{"compound": "LaNi5In7", "space_group": "Imm2, #44", "method": "r²SCAN", "avg. Bader vol. (La) [Å^3]": 21.6, "avg. Bader vol. (Ni) [Å^3]": 14.9, "avg. Bader vol. (In) [Å^3]": 19.7}
{"compound": "Ti4Al3", "space_group": "I4/mmm", "system": "on the lattice of V4Al3", "method": "PBEsol", "DOS within ~0.2 eV of EF [states/eV per atom]": 1.311}
{"compound": "Ba2Cu3VS6", "space_group": "C2/c, #15", "method": "r²SCAN", "band gap pressure coefficient [meV/GPa]": 0.5, "theoretical dE_g/d ln V [eV]": -0.02, "theoretical volume deformation potential of the minimum direct band gap [eV]": -0.16, "K [GPa]": 39.5}
{"compound": "Hf2ZrP", "space_group": "Cmcm, #63", "method": "r²SCAN", "Re(ε) at 633 nm": 2.2, "Im(ε) at 633 nm": 23}
{"compound": "SrAgBiS3", "space_group": "P21/m", "method": "r²SCAN and r²SCAN+rVV10", "highest polar LO phonon frequency [cm^-1]": 274}
{"compound": "LiBiSeS", "space_group": "R3m, #160", "method": "r²SCAN", "shortest Li–S distance [angstrom]": 2.71, "shortest Bi–S distance [angstrom]": 2.86, "shortest Li–Se distance [angstrom]": 2.89}
{"compound": "LiMnFeO4", "space_group": "Imma, #74", "system": "at 600 K", "method": "r²SCAN+U", "lattice thermal conductivity κL in the a direction [W/mK]": 9.7, "phonon thermal conductivity along b [W/mK]": 7.5, "κL along c [W/mK]": 8.2}
{"compound": "As11Sb17Se61S11 glass (at.%)", "method": "r²SCAN+rVV10", "remark": "a learned potential made the glass; this method failed its lab check; its conductivities tend to be low", "thermal conductivity at 300 K from Allen-Feldman theory [W/mK]": 0.149, "α(300 K) [mm²/s]": 0.112}
{"compound": "AgPd2Te2", "space_group": "C2/m, #12", "method": "r²SCAN", "⟨q_Bader⟩(Ag) [e]": 0.19, "⟨q_Bader⟩(Pd) [e]": -0.17, "⟨q_Bader⟩(Te) [e]": 0.07}
{"compound": "FeRu4ZnGa2", "space_group": "P4/mmm", "method": "r²SCAN", "product of resistivity and electron mean free path along the least favourable axis [×10⁻¹⁶ Ω m²]": 11.6}
{"compound": "PtPd2Au", "space_group": "C2/m, #12", "method": "r²SCAN", "theoretical band gap [eV]": 0.0}
{"compound": "marcasite-type iron diselenide", "space_group": "Pnnm, #58", "method": "r²SCAN", "r.m.s. amplitude of vibration of iron parallel to the a axis at 298 K [angstrom]": 0.056, "RMS atomic displacement (Fe, b axis, 298 K) [angstrom]": 0.054, "root mean square atomic displacement (Fe, ∥ c, 298 K) [angstrom]": 0.058, "r.m.s. amplitude of vibration of selenium parallel to the a axis at 298 K [angstrom]": 0.060, "RMS atomic displacement (Se, b axis, 298 K) [angstrom]": 0.057, "root mean square atomic displacement (Se, ∥ c, 298 K) [angstrom]": 0.060}
{"compound": "MnCo5Zn2", "space_group": "I4/mmm, #139", "method": "r²SCAN", "logarithmic derivative of the magnetic moment with respect to volume": 0.64, "K [GPa]": 166}
{"compound": "In2GaAl2Sb5", "space_group": "R3m", "system": "at 0.5 GPa", "method": "GAM", "lowest zone-center optical phonon frequency (negative if imaginary) [cm^-1]": 26.17}
{"compound": "monoclinic ZrO2", "space_group": "P21/c", "system": "Ge on Zr's site next to Ti on Zr's site", "method": "HSE06", "total magnetic moment in charge state +1 [μB]": 1, "total magnetic moment in charge state 0 [μB]": 0, "total magnetic moment in charge state -2 [μB]": 0, "total magnetic moment in charge state -3 [μB]": 1}
{"compound": "Mg2Cd3Se5", "space_group": "I-4m2, #119", "system": "(100) slab, top layer Mg2Cd3Se5, then Mg2Cd3Se5, from the bulk band edges", "method": "HSE06", "E_vac − E_CBM [eV]": 4.2}